Simulation summary

formula; space group; case; functional; result
monoclinic aluminum niobate; #12; +4.5% shear strain between [100] and [010]; PBEsol+DMFT; "long-time d-shell moment in the paramagnet (maximum over sites) 0.000 Bohr magnetons; maximum equal-time d-shell moment 1.372 Bohr magnetons"
CoAu2Al2; #139; -; PBEsol+DMFT; "long-time d-shell moment in the paramagnet (maximum over sites) 1.726 Bohr magnetons; maximum equal-time d-shell moment 1.910 Bohr magnetons"
Ti6O; #162; -2.4% biaxial strain in the (11-20) plane; PBEsol+DMFT; "long-time d-shell moment in the paramagnet (maximum over sites) 0.114 Bohr magnetons; maximum equal-time d-shell moment 1.650 Bohr magnetons; effective mass enhancement 1.230"
Ag2PdF3Br; Amm2; -; PBEsol+DMFT; "long-time d-shell moment in the paramagnet (maximum over sites) 0.043 Bohr magnetons; maximum equal-time d-shell moment 0.806 Bohr magnetons"
TiCo2Pt; #123; -; PBEsol+DMFT; "long-time d-shell moment in the paramagnet (maximum over sites) 0.338 Bohr magnetons; maximum equal-time d-shell moment 1.595 Bohr magnetons"
TiNiCo6; #123; P4/mmm order with 33% unlike pairs; PBEsol+DMFT; "long-time d-shell moment in the paramagnet (maximum over sites) 0.624 Bohr magnetons; maximum equal-time d-shell moment 1.610 Bohr magnetons; effective mass enhancement 1.931"
Fe2IrCo2NiGa2; #115; -; PBEsol+DMFT; "long-time d-shell moment in the paramagnet (maximum over sites) 2.487 Bohr magnetons; maximum equal-time d-shell moment 2.719 Bohr magnetons"
MgRh2In; #225; -; PBEsol+DMFT; "long-time d-shell moment in the paramagnet (maximum over sites) 0.054 Bohr magnetons; maximum equal-time d-shell moment 1.085 Bohr magnetons"
CaCoOS; #36; +4.5% shear strain between [010] and [100]; PBEsol+DMFT; "long-time d-shell moment in the paramagnet (maximum over sites) 2.781 Bohr magnetons; maximum equal-time d-shell moment 2.825 Bohr magnetons"
Hf2PdAl3; R-3m; -; PBEsol+DMFT; "long-time d-shell moment in the paramagnet (maximum over sites) 0.012 Bohr magnetons; maximum equal-time d-shell moment 0.773 Bohr magnetons; effective mass enhancement 1.002"
Mn5Ga; #65; -; PBEsol+DMFT; "long-time d-shell moment in the paramagnet (maximum over sites) 2.768 Bohr magnetons; maximum equal-time d-shell moment 3.117 Bohr magnetons"
Ba4Sr6NiPd; #47; -; PBEsol+DMFT; "long-time d-shell moment in the paramagnet (maximum over sites) 0.000 Bohr magnetons; maximum equal-time d-shell moment 0.749 Bohr magnetons; effective mass enhancement 1.001"